BiLaO2Te (space group I4mm)
functional: r2SCAN shifted to the HSE06 gap
ordinary refractive index at 589 nm: 3.77
refractive index along the c axis at 589 nm: 3.14

TlTaTeO6 (space group P312)
functional: DFT (r2SCAN)
principal component of the electric field gradient at the thallium site: -6.93 ×10²¹ V/m²
thallium electric field gradient (EFG) asymmetry parameter: 0.00
principal component of the electric field gradient at the tantalum site: 12.5 ×10²¹ V/m²
tantalum electric field gradient (EFG) asymmetry parameter: 0.00
abs(CQ) for Ta: 958 MHz
highest-frequency Ta NQR line: 205 MHz

RhLi2Si2 (space group R-3m)
functional: DFT (r2SCAN)
electronic DOS at the Fermi energy: 0.23 per eV per atom

MnZn2Tl3F9 (space group P-3m1)
functional: r2SCAN+U
largest spin magnetic moment in an atom-centered sphere: 4.28 μ_B